DFT results

With PBE bands corrected to HSE06 with PBE electron-phonon scattering, in energy-diffusion and device equations, we obtain for 9 um 4H-Al$_3$GaN$_4$ (dopant conc. 2E+15 cm-3) a voltage at breakdown of 3740 V and an E$_{crit}$ of 4.34 MV/cm. With VASP (PBE), we obtain for a 10 µm zinc-blende GaN layer doped at 1×10¹⁶ cm⁻³ a voltage at breakdown of 567 V, an E$_{crit}$ of 1.46 MV/cm, a log10 of the tunneling current density at breakdown of -4.02 A/cm², an electron drift velocity v$_n$ at electrical breakdown of 1.18 10⁷ cm/s and a hole ionization threshold of 2.93 eV.